Simulation summary

[HSE06+SOC] BaSrTe4 (P4/nbm): undoped conductivity over relaxation time (600 K) = 0.0010 ×10¹⁸ per Ω m s, undoped conductivity over relaxation time (900 K) = 0.039 ×10¹⁸ per Ω m s
[r²SCAN+SOC] Ag2HgSiO4 (Fmm2) (remark: The undoped crystal's own electrons and holes change the coefficient by 10 μV/K or more up to 10²⁰ per cm³ at 300 K, up to 10²¹ at 600 K and up to 10²¹ at 900 K, and the second set's often at heavier doping and lower temperature too. Those values, of which some even have their sign reversed, hang on the gap, and on giving electrons and holes the same relaxation time. r2SCAN usually makes a gap too narrow. HSE06 gives these bands a gap of 1.09 eV): undoped conductivity over relaxation time (a, 300 K) = 0.67 ×10¹⁸ per Ω m s, undoped conductivity over relaxation time (a, 600 K) = 2.7 ×10¹⁸ per Ω m s, undoped conductivity over relaxation time (a, 900 K) = 5.5 ×10¹⁸ per Ω m s, undoped conductivity over relaxation time (b, 300 K) = 1.3 ×10¹⁸ per Ω m s, undoped conductivity over relaxation time (b, 600 K) = 5.2 ×10¹⁸ per Ω m s, undoped conductivity over relaxation time (b, 900 K) = 11 ×10¹⁸ per Ω m s